r2SCAN+rVV10 run on C2/m Nb6C5 (021) grown on P63/mmc Ti (10-11) finished: work of separation per unit area = 5.00 J m⁻², minimum interfacial distance = 2.03 Å, work function of Nb6C5 minus that of Ti = -0.09 eV
r2SCAN+rVV10 run on Pnma PdSi (111) grown on I-4 BAsO4 (100) (remark: this method failed a lab check: work of separation) finished: work of separation per unit area = 1.33 J m⁻²
r2SCAN+rVV10 run on Ibam V6Si5 (110) grown on Pmn21 Te2SO7 (010) (remark: this method failed a lab check: work of separation) finished: work of separation per unit area = 0.357 J m⁻²
r2SCAN+rVV10 run on TiN (001) coating on LaPO4 (010) (monazite structure) (remark: this method failed a lab check: a work of adhesion's change between two substrates) finished: interface separation energy = 0.66 J m⁻², adhesion energy Wad (capped at twice the metal's surface energy) = 0.66 J m⁻², wetting angle θ = 129 deg
r2SCAN+rVV10 run on Fm-3m CaF2 (111) grown on P-3m1 CaMg2As2 (0001) finished: work of separation per unit area = 0.42 J m⁻², minimum interfacial distance = 2.10 Å, dipole potential step across the interface = -0.97 eV
r2SCAN+rVV10 run on Fm-3m Co2MnSn (100) grown on P63/mmc Ru (10-10) finished: work of separation per unit area = 4.76 J m⁻², minimum interfacial distance = 2.37 Å, work function of Co2MnSn minus that of Ru = -0.535 eV
r2SCAN+rVV10 run on Fm-3m LaSb (100) grown on Fm-3m ZrN (100) finished: work of separation per unit area = 1.37 J m⁻², minimum interfacial distance = 2.84 Å, work function of LaSb minus that of ZrN = 1.69 eV
r2SCAN+rVV10 run on Im-3m Li (100) grown on I4/mcm Co2B (110) finished: work of separation per unit area = 2.65 J m⁻², minimum interfacial distance = 2.41 Å, work function of Li minus that of Co2B = -1.79 eV
r2SCAN+rVV10 run on Fd-3m LuIr2 (110) grown on P-6m2 TaN (10-10) finished: work of separation per unit area = 2.80 J m⁻², minimum interfacial distance = 2.00 Å, work function of LuIr2 minus that of TaN = -0.656 eV
r2SCAN+rVV10 run on Au (111) coating on NaCl (001) (rock salt structure) (remark: this method failed a lab check: a work of adhesion's change between two substrates) finished: interface separation energy = 0.40 J m⁻², adhesion energy Wad (capped at twice the metal's surface energy) = 0.40 J m⁻², wetting angle θ = 132 deg
r2SCAN+rVV10 run on Pbca ZnAs (100) grown on Pnma TlF3 (101) finished: work of separation per unit area = 1.91 J m⁻², minimum interfacial distance = 1.80 Å, dipole potential step across the interface = -1.44 eV
r2SCAN+rVV10 run on Pmn21 Te2SO7(010) on P21/c La2SiO5(010) finished: work of separation per unit area = 0.21 J m⁻², minimum interfacial distance = 2.74 Å, dipole potential step across the interface = -0.62 eV
r2SCAN+rVV10 run on P63/mmc Hf (0001) grown on Pna21 BiInO3 (100) (remark: this method failed a lab check: work of separation) finished: work of separation per unit area = 4.62 J m⁻²
r2SCAN+rVV10 run on P-3m1 SnS2(0001) on P63mc GaN(0001)A finished: work of separation per unit area = 1.26 J m⁻², minimum interfacial distance = 1.66 Å, dipole potential step across the interface = 0.42 eV
r2SCAN+rVV10 run on Fm-3m InTe (110) grown on F-43m DyNiSb (110) (remark: this method failed a lab check: work of separation) finished: work of separation per unit area = 1.81 J m⁻²
r2SCAN+rVV10 run on Cmcm ZrSi2 (001) grown on Pm-3m MgPd (110) finished: work of separation per unit area = 2.42 J m⁻², minimum interfacial distance = 2.38 Å, work function of ZrSi2 minus that of MgPd = 0.30 eV
r2SCAN+rVV10 run on Fm-3m TbAs (100) grown on C2/m Hf2Te (001) finished: work of separation per unit area = 0.92 J m⁻², minimum interfacial distance = 2.67 Å, work function of TbAs minus that of Hf2Te = 0.60 eV
r2SCAN+rVV10 run on P-3m1 Ag2F (10-10) grown on P42/mnm SnO2 (101), fit 3 (remark: this method failed a lab check: work of separation) finished: work of separation per unit area = 1.59 J m⁻²
r2SCAN+rVV10 run on Fm-3m NaF (100) grown on Pm-3m RbCaF3 (100) finished: work of separation per unit area = 0.805 J m⁻², minimum interfacial distance = 2.31 Å, dipole potential step across the interface = 0.512 eV
r2SCAN+rVV10 run on Cmce LaOS (111) grown on Pnma BaSi2O5 (100) finished: work of separation per unit area = 0.64 J m⁻², minimum interfacial distance = 2.47 Å, dipole potential step across the interface = 1.13 eV
r2SCAN+rVV10 run on P4/nmm HfSiS(001) on Fm-3m TiC(100) finished: work of separation per unit area = 0.46 J m⁻², minimum interfacial distance = 3.07 Å, work function of HfSiS minus that of TiC = 0.09 eV
r2SCAN+rVV10 run on P63/mmc Re(0001) on Pbca PdS2(001) (remark: this method failed a lab check: work of separation) finished: work of separation per unit area = 2.20 J m⁻²
r2SCAN+rVV10 run on Pm-3m BaZrO3 (100) grown on P63/mmc BN (0001) finished: work of separation per unit area = 0.48 J m⁻², minimum interfacial distance = 2.86 Å, dipole potential step across the interface = 0.35 eV
r2SCAN+rVV10 run on P63/mmc WSe2(0001) on P63mc CdSe(0001)A finished: work of separation per unit area = 0.33 J m⁻², minimum interfacial distance = 3.28 Å, dipole potential step across the interface = -0.32 eV